Calculated properties

Q: What does DFT (r2SCAN) give for KPH2 (Imm2)?
A: The total (electronic + ionic) dielectric constant is 5.8.

Task: estimate the DFT (r2SCAN) result for Na3SbSe3S (R3m, rhombohedral).
Answer: total (electronic + ionic) dielectric constant 14.1

Q: What does DFT (r2SCAN) give for potassium sodium titanium oxide (KNaTiO3) (I4mm, tetragonal)?
A: The total (electronic + ionic) dielectric constant is 26.7.

Q: What does DFT (r2SCAN) give for lithium scandium bromide (LiScBr4) (P2/c, monoclinic)?
A: The total (electronic + ionic) dielectric constant is 11.4.

Task: estimate the r²SCAN+rVV10 result for sodium bismuth copper bromide (Na2BiCuBr6) (R3, rhombohedral).
Answer: total (electronic + ionic) dielectric constant 7.7

Q: What does r²SCAN+rVV10 give for Mo2O6·H2O (R3, rhombohedral)?
A: The total (electronic + ionic) dielectric constant is 12.5.

Task: estimate the DFT-PBEsol result for Sc3AlN4 (P-6m2).
Answer: total (electronic + ionic) dielectric constant 26.7

When unstrained WSe2 (P63/mmc) is measured, the static permittivity is 16 (in the basal plane).
Task: estimate the PBE+D3(BJ) result for 2H-WSe2 (under uniaxial strain of -4.5% in the [0001] direction).
Answer: total (electronic + ionic) dielectric constant 14.5

Task: estimate the DFT-PBEsol result for K4ICl3 (Pm-3m).
Answer: total (electronic + ionic) dielectric constant 7.2

Task: estimate the DFT (r2SCAN) result for orthorhombic NaBF4.
Answer: total (electronic + ionic) dielectric constant 4.1

When Ge3N4 (amorphous) is measured, the static permittivity is 8 (film, vapor deposited, average over growth temperatures).
Q: What does DFT-PBEsol give for β-Ge3N4 (relaxed from P63)?
A: The total (electronic + ionic) dielectric constant is 10.1.

Q: What does DFT-PBEsol give for Al3P2As (P3m1, trigonal)?
A: The total (electronic + ionic) dielectric constant is 10.9.

When LiCl (Fm-3m) is measured, the static permittivity is 11.95.
Task: estimate the DFT-PBEsol result for rock-salt LiCl (Fm-3m).
Answer: total (electronic + ionic) dielectric constant 11.4

Q: What does DFT-PBEsol give for YLuSc2O6 (R3)?
A: The total (electronic + ionic) dielectric constant is 17.5.

Task: estimate the DFT-PBE result for cesium oxide (Cs2O) (R-3m, rhombohedral) (under uniaxial strain of +1.5% in the [1-100] direction) (remark: doubtful).
Answer: total (electronic + ionic) dielectric constant 12.2

Task: estimate the DFT-PBEsol result for LiNO3 (R-3c, rhombohedral) (under uniaxial strain of +0.5% in the [11-20] direction).
Answer: total (electronic + ionic) dielectric constant 7.1

Q: What does r²SCAN+rVV10 give for AsTeI (C2/m, monoclinic)?
A: The total (electronic + ionic) dielectric constant is 68.6.

Q: What does r²SCAN+rVV10 give for sodium tin fluoride (Na2SnF6) (I4/m, tetragonal)?
A: The total (electronic + ionic) dielectric constant is 3.3.

Q: What does r²SCAN+rVV10 give for Hg2Zn3(CN)4Cl2 (Cm)?
A: The total (electronic + ionic) dielectric constant is 5.3.

In experiments on AlAs (F-43m), the static permittivity is 10.1 (zincblende, 298 K).
Task: estimate the DFT-PBEsol result for zinc-blende AlAs (F-43m, cubic).
Answer: total (electronic + ionic) dielectric constant 11.6

Task: estimate the DFT (r2SCAN) result for potassium lutetium sulfide (KLuS2) (R-3m, rhombohedral).
Answer: total (electronic + ionic) dielectric constant 10.9

In experiments on unstrained BN (hexagonal, P63/mmc), the static permittivity is 4 (ceramic, hot isostatically pressed, porosity up to 2%).
Task: estimate the DFT-PBEsol result for w-BN (P63mc) (+1.5% uniaxial strain along [11-20]).
Answer: total (electronic + ionic) dielectric constant 6.9

Task: estimate the r²SCAN+rVV10 result for Si2B2O7 (P1, triclinic).
Answer: total (electronic + ionic) dielectric constant 3.9

Q: What does DFT-PBEsol give for ScInAl2N4 (P4mm) (remark: doubtful)?
A: The total (electronic + ionic) dielectric constant is 123.0.